According to HSE06+D3(BJ), ScOBr (space group Pmmn) (remark: doubtful) has an electron band mass of 1.54 m0.

According to MS1, CdSrOSe (space group P63mc) has an electron band mass of 0.21 m0.

At the r²SCAN+rVV10 level, Sr3SiH2 (space group Cmcm) shows an electron band mass of 0.28 m0.

At the r²SCAN level, Th5La2O13 (space group R3m) shows an electron band mass of 0.91 m0.